First-principles data

CuAgZn₂ intermetallic (P4/mmm) was studied in DFT-r2SCAN, where its permittivity at 633 nm (ε1) equals -9.5 and its permittivity at 633 nm (ε2) equals 8.1. Within DFT-r2SCAN, B19 MoRh is found to have a permittivity at 633 nm (ε1) of 11 and a permittivity at 633 nm (ε2) of 36. Cu5Zn2Ge (I4/mmm) was studied in DFT-r2SCAN, where its permittivity at 633 nm (ε1) equals -14 and its permittivity at 633 nm (ε2) equals 14. Within DFT-r2SCAN, Hf₅Fe₃ intermetallic (P4/mmm) is found to have a permittivity at 633 nm (ε1) of -0.05 and a permittivity at 633 nm (ε2) of 22.